At the r²SCAN level, Al$_{2}$O$_{5}$Sr$_{2}$ (Pbca) shows a MFP below which phonons contribute 50% of κ$_{lat}$ at 300 K (r²SCAN, BTE) of 51.3 nm, an average lattice thermal conductivity κ$_{L}$ at 300 K without isotope scattering (Boltzmann transport equation, r2SCAN) of 3.28 W/m·K and a proportion of heat-carrying phonon scattering due to four-phonon interactions in an r2SCAN BTE calculation at 300 K of 7.8 %.
According to r²SCAN, CrMnSiV$_{2}$ (P2$_{1}$2$_{1}$2$_{1}$) has a MFP below which phonons contribute 50% of κ$_{lat}$ at 300 K (r²SCAN, BTE) of 33.0 nm and a proportion of heat-carrying phonon scattering due to four-phonon interactions in an r2SCAN BTE calculation at 300 K of 3.0 %.
At the r2SCAN+rVV10 level, ordered Ga$_{0.5}$Al$_{0.5}$Bi (R3m) shows a MFP below which phonons contribute 50% of κ$_{lat}$ at 300 K (r²SCAN, BTE) of 501.3 nm and a proportion of heat-carrying phonon scattering due to four-phonon interactions in an r2SCAN BTE calculation at 300 K of 30.6 %.